Compound & Space group & Theory & Result \\
\hline
tetragonal MgSc2Zn & P4mm & r2SCAN meta-GGA & volume of the conventional unit cell 84.26 Å³; number of formula units Z 1 \\
Ba4SbNbS8 & C2/m & SevenNet-l3i5 (machine-learned potential) & cell volume V 799.7 Å³; number of atoms in the cell 28; volume per atom 28.56 Å³ \\